First-principles data

Mg$_{3}$MoB$_{8}$ (P6/mmm, hexagonal)
functional: isotropic Eliashberg theory in r²SCAN
T$_{c}$ (isotropic Migdal–Eliashberg): 5.9 K

rock-salt ScSe (Fm-3m)
functional: isotropic Eliashberg theory in PBEsol
T$_{c}$ (isotropic Migdal–Eliashberg): 7.2 K

Zr$_{8}$Re (R$\bar{3}$, rhombohedral), spin-orbit: if heavy
functional: Eliashberg theory (on r²SCAN's linear response, with PBEsol's spin-orbit correction)
T$_{c}$ (isotropic Migdal–Eliashberg): 10.3 K
r2SCAN superconducting critical temperature from the anisotropic Eliashberg equations with any spin–orbit coupling (SOC) correction applied: 10.4 K
electron-phonon interaction constant λ: 1.39
α²F-weighted log-average phonon energy from r2SCAN, including any correction for SOC: 8.7 meV
Sommerfeld coefficient γ (r2SCAN, SOC-corrected where applicable): 61.24 mJ/(mol K²)
London magnetic penetration depth of the defect-free crystal (r2SCAN plus any SOC correction): 99 nm

ScTi4N5 (R-3m)
functional: isotropic Eliashberg theory in r²SCAN
T$_{c}$ (isotropic Migdal–Eliashberg): 8.5 K